AgRbSe in P4/nmm
functional: DFT-LDA
remark: without LO-TO splitting
ω_max(Γ): 146 cm-1

Rh(110) deposited on CuBS2(110)
functional: r2SCAN+rVV10 with HSE06 band edges
remark: this method failed a lab check: a barrier's change between two metals on one substrate
Ec − EF at the interface: 1.55 eV
EF − Ev at the interface: 1.18 eV